Computed values

Q: What does DFT-r2SCAN give for ZnCo2Si [P4/mmm, #123]?
A: The cell volume is 43.56 Å³, the number of atoms in the cell is 4 and the volume per atom is 10.89 Å³.

Task: estimate the PET-OMAD-S+D3(BJ) (machine-learned potential) result for AlGaAs2 [C2/m, #12].
Answer: conventional cell volume 362.0 Å³ and number of formula units Z 4

Q: What does revTPSS give for AlB2-type yttrium diboride?
A: The volume of the conventional unit cell is 35.82 Å³ and the number of atoms in the cell is 3.

Task: estimate the DFT-r2SCAN result for Ni2Ba2O5 [I41/amd, #141].
Answer: unit cell volume (36 atoms) 549.7 Å³

Task: estimate the DFT-r2SCAN result for Cu15Si4 [I-43d].
Answer: cell volume 888.4 Å³ and number of formula units Z 4

Task: estimate the AM05 result for CuPt [Pm-3m, #221].
Answer: unit cell volume (2 atoms) 26.24 Å³

Q: What does DFT-PBE give for AlTaTiC [P63mc, #186]?
A: The volume of the unit cell is 113.3 Å³ and the number of formula units Z is 2.

Task: estimate the DFT-r2SCAN result for SnSc2B2 [R-3m, #166].
Answer: cell volume (hexagonal axes) 225.9 Å³, number of atoms in the cell 15 and volume per atom 15.06 Å³

Q: What does DFT-r2SCAN give for LiMgBN2 [I-4m2]?
A: The conventional cell volume (10 atoms) is 125.6 Å³.

Task: estimate the DFT-r2SCAN result for chalcopyrite cadmium germanium arsenide [I-42d, #122].
Answer: conventional cell volume 404.2 Å³, number of atoms in the cell 16 and volume per atom 25.26 Å³

Q: What does DFT-PBEsol give for Al3Ag4La2Si [P-4m2, #115]?
A: The cell volume V (10 atoms) is 203.7 Å³.

Q: What does MACE-MPA-0 (machine-learned potential) give for NiCoV2Si8 [C2/m, #12]?
A: The unit cell volume is 336.8 Å³ and the number of formula units Z is 2.

Task: estimate the optB86b-vdW result for BSCl [Pnma].
Answer: cell volume V (Z = 4) 204.6 Å³

Q: What does r2SCAN+D3(BJ) give for Pt4Te5S3 [P3m1]?
A: The unit cell volume (12 atoms) is 267.0 Å³.

Task: estimate the optB88-vdW result for AgRb4H5 [R-3m, #166].
Answer: unit cell volume (hexagonal axes, Z = 3) 654.0 Å³

Task: estimate the DFT-r2SCAN result for ScLaF6 [C2, #5].
Answer: volume of the conventional unit cell (Z = 6) 620.6 Å³

Q: What does PET-OMat-S (machine-learned potential) give for BaKSb [P4/nmm, #129]?
A: The conventional cell volume (Z = 2) is 301.4 Å³.

Task: estimate the MACE-MPA-0 (machine-learned potential) result for silicon sesquioxide [P21/c, #14].
Answer: conventional cell volume (Z = 4) 261.1 Å³

Task: estimate the LAK result for AlCuAu2 [P4/mmm, #123].
Answer: unit cell volume (4 atoms) 64.01 Å³ and volume per atom 16.00 Å³

Q: What does BEEF-vdW give for KYIn2I6 [R3]?
A: The cell volume (hexagonal axes, 30 atoms) is 1487 Å³ and the volume per atom is 49.56 Å³.

Q: What does SevenNet-0 (machine-learned potential) give for Zn11Cd [Pmm2, #25]?
A: The unit cell volume (12 atoms) is 190.0 Å³ and the volume per atom is 15.83 Å³.

Q: What does DFT-PBEsol give for MoHfN [P3m1, #156]?
A: The cell volume V (Z = 1) is 40.28 Å³.

Q: What does DFT-r2SCAN give for AlTi5 [P-62m, #189]?
A: The unit cell volume is 101.3 Å³, the number of atoms in the cell is 6 and the volume per atom is 16.89 Å³.

Q: What does r2SCAN+SOC give for PtAg2In [I-4m2]?
A: The unit cell volume (8 atoms) is 139.2 Å³.

Task: estimate the DFT-r2SCAN result for InCo6Ni [P4/mmm, #123].
Answer: unit cell volume 96.46 Å³ and number of atoms in the cell 8

Task: estimate the DFT-PBE result for Zr2GeSiO8 [I-4, #82].
Answer: unit cell volume 249.4 Å³ and number of formula units Z 2

Task: estimate the DFT-PBE result for SnP [I4mm].
Answer: unit cell volume (Z = 2) 90.91 Å³

Task: estimate the DFT-r2SCAN result for Ga2Bi2BaO7 [C2, #5].
Answer: unit cell volume 428.9 Å³ and number of formula units Z 2

Task: estimate the DFT-PBEsol result for A15 Nb3Sn [Pm-3n].
Answer: unit cell volume (8 atoms) 145.1 Å³

Q: What does DFT-PBE give for Zr2Ag [I4/mmm, #139]?
A: The unit cell volume is 128.9 Å³, the number of atoms in the cell is 6 and the volume per atom is 21.49 Å³.

Q: What does DFT-r2SCAN give for CaSn2O3 [Pnma]?
A: The unit cell volume (Z = 4) is 447.1 Å³.

Q: What does DFT-r2SCAN give for Ti4GaN2S [P-6m2]?
A: The conventional cell volume is 100.4 Å³, the number of atoms in the cell is 8 and the volume per atom is 12.55 Å³.